Calculated properties

Crystal	Symmetry	Method	Result
wurtzite SiC	-	r2SCAN+rVV10	unit-cell volume 41.19 Å³; number of atoms in the cell 4; volume per atom 10.30 Å³
In2H2I3Br	No. 42	r2SCAN	unit cell volume (Z = 4) 1033 Å³
SrCaPbSnO6	No. 8	SevenNet-0+D3(BJ) (machine-learned potential)	unit cell volume (Z = 2) 278.2 Å³
CeNi5Ga3	No. 63	r2SCAN	cell volume 532.1 Å³; number of atoms in the cell 36; volume per atom 14.78 Å³
zeta-Ti4N3	-	PET-MAD-S 1.6 (machine-learned potential)	cell volume V (hexagonal axes) 225.5 Å³; number of formula units Z 3
wurtzite SiGe	P63mc	r2SCAN	cell volume 85.17 Å³; number of formula units Z 2
BaCaPb	Pnma	r2SCAN	cell volume V 466.8 Å³; number of atoms in the cell 12
CaHfO3	No. 74	r2SCANh	cell volume (Z = 4) 256.4 Å³
SmPtSb	No. 216	PBE	conventional cell volume (Z = 4) 301.1 Å³
Tl3AsO4	No. 173	r2SCAN	volume of the unit cell 343.8 Å³; number of atoms in the cell 16; volume per atom 21.49 Å³
Sr2PbSnO6	No. 225	LDA	unit cell volume (Z = 4) 562.3 Å³
Ag2InSbSe4	C2	PBEsol	volume of the unit cell (16 atoms) 458.5 Å³
SrAs3	No. 12	PBEsol	unit cell volume (Z = 4) 398.0 Å³
Mn2Rh9Ir	No. 123	r2SCAN	cell volume V (12 atoms) 165.1 Å³
ScAlSb2S6	No. 160	LDA	cell volume V (hexagonal axes) 624.5 Å³; number of atoms in the cell 30; volume per atom 20.82 Å³
Ga5AlSb4As2	No. 156	WC	volume of the unit cell (Z = 1) 325.8 Å³